Computed values

DFT (PBEsol) gives Zr12O3N (P312) a conventional cell volume of 280.5 Å³ and a number of atoms in the cell of 16. r2SCAN+D3(BJ) gives Sn7GeAs8Se8 (P2) a conventional cell volume of 692.7 Å³, a number of atoms in the cell of 24 and a volume per atom of 28.86 Å³.